Within DFT (r2SCAN), Sr<sub>5</sub>CaZn<sub>6</sub> [Cmmm] is found to have a zz component of the Ca electric-field-gradient tensor in its principal axis system of 0.20 ×10²¹ V/m², an EFG asymmetry parameter η at the Ca site of 0.28, a magnitude of the Ca quadrupole coupling constant of 0.200 MHz and a highest nuclear quadrupole resonance frequency of calcium of 0.043 MHz.
Mg<sub>2</sub>AuAl<sub>3</sub> [P6<sub>3</sub>/mmc] was studied in DFT (r2SCAN), where its zz component of the Mg electric-field-gradient tensor in its principal axis system equals -0.50 ×10²¹ V/m², its EFG asymmetry parameter η at the Mg site equals 0.00, its magnitude of the Mg quadrupole coupling constant equals 2.43 MHz, its highest nuclear quadrupole resonance frequency of magnesium equals 0.728 MHz, its zz component of the Al electric-field-gradient tensor in its principal axis system equals 0.54 ×10²¹ V/m² and its EFG asymmetry parameter η at the Al site equals 0.62.
Within DFT (r2SCAN), ordered Zr<sub>0.2</sub>Ti<sub>0.8</sub>Co [P4/mmm] is found to have a zz component of the Zr electric-field-gradient tensor in its principal axis system of -3.84 ×10²¹ V/m², an EFG asymmetry parameter η at the Zr site of 0.00, a magnitude of the Zr quadrupole coupling constant of 16.4 MHz and a highest nuclear quadrupole resonance frequency of zirconium of 4.91 MHz.
Ba4Ta2O9 [C2/c] was studied in DFT (r2SCAN), where its zz component of the Ta electric-field-gradient tensor in its principal axis system equals 18.3 ×10²¹ V/m², its EFG asymmetry parameter η at the Ta site equals 0.88, its magnitude of the Ta quadrupole coupling constant equals 1405 MHz and its highest nuclear quadrupole resonance frequency of tantalum equals 276 MHz.
copper(II) gallate (CuGa<sub>2</sub>O<sub>4</sub>) [P4<sub>1</sub>22] was studied in r2SCAN+U, where its zz component of the Cu electric-field-gradient tensor in its principal axis system equals -23.2 ×10²¹ V/m², its EFG asymmetry parameter η at the Cu site equals 0.03, its magnitude of the Cu quadrupole coupling constant equals 123 MHz and its highest nuclear quadrupole resonance frequency of copper equals 61.7 MHz.
Within DFT (r2SCAN), SrZnOSe [P6<sub>3</sub>mc] is found to have a zz component of the Se electric-field-gradient tensor in its principal axis system of -9.12 ×10²¹ V/m² and an EFG asymmetry parameter η at the Se site of 0.00.
Within DFT (r2SCAN), Dy<sub>3</sub>Si<sub>3</sub>O<sub>10</sub>F [P2<sub>1</sub>/c] is found to have a zz component of the F electric-field-gradient tensor in its principal axis system of -2.61 ×10²¹ V/m² and an EFG asymmetry parameter η at the F site of 0.10.
RbAcPdO3 [C2/m] was studied in DFT (r2SCAN), where its zz component of the Rb electric-field-gradient tensor in its principal axis system equals -4.33 ×10²¹ V/m², its EFG asymmetry parameter η at the Rb site equals 0.22, its magnitude of the Rb quadrupole coupling constant equals 14.0 MHz, its highest nuclear quadrupole resonance frequency of rubidium equals 7.05 MHz, its zz component of the Ac electric-field-gradient tensor in its principal axis system equals 13.0 ×10²¹ V/m² and its EFG asymmetry parameter η at the Ac site equals 0.51.
Within DFT (r2SCAN), RaAg<sub>2</sub>SiS<sub>4</sub> [I222] is found to have a zz component of the Ag electric-field-gradient tensor in its principal axis system of -14.9 ×10²¹ V/m², an EFG asymmetry parameter η at the Ag site of 0.38, a zz component of the Ra electric-field-gradient tensor in its principal axis system of -8.10 ×10²¹ V/m², an EFG asymmetry parameter η at the Ra site of 0.86, a zz component of the Si electric-field-gradient tensor in its principal axis system of 0.32 ×10²¹ V/m² and an EFG asymmetry parameter η at the Si site of 0.16.
MgZr<sub>7</sub> [Fm-3m] was studied in DFT (r2SCAN), where its zz component of the Mg electric-field-gradient tensor in its principal axis system equals 0.00 ×10²¹ V/m².
Ca3Ni8In4 [P63mc] was studied in DFT (r2SCAN), where its zz component of the Ca electric-field-gradient tensor in its principal axis system equals -1.44 ×10²¹ V/m², its EFG asymmetry parameter η at the Ca site equals 0.77, its magnitude of the Ca quadrupole coupling constant equals 1.42 MHz and its highest nuclear quadrupole resonance frequency of calcium equals 0.285 MHz.
Within r2SCAN+rVV10, C<sub>4</sub>H<sub>8</sub>Br<sub>2</sub>N<sub>4</sub>Zn [P2<sub>1</sub>/c] is found to have a zz component of the Zn electric-field-gradient tensor in its principal axis system of 0.73 ×10²¹ V/m², an EFG asymmetry parameter η at the Zn site of 0.62, a magnitude of the Zn quadrupole coupling constant of 2.16 MHz and a highest nuclear quadrupole resonance frequency of zinc of 0.608 MHz.